Computed values

With GGA-PBEsol, we obtain for rhombohedral Sb$_3$GaS$_3$Se$_3$ [No. 146] a cell volume (hexagonal axes) of 768.0 Å³, a number of atoms in the cell of 30 and a volume per atom of 25.60 Å³.
Calculations on triclinic Y$_4$B$_3$C$_4$ [No. 2] with r²SCAN yield a volume of the unit cell of 153.0 Å³ and a number of atoms in the cell of 11.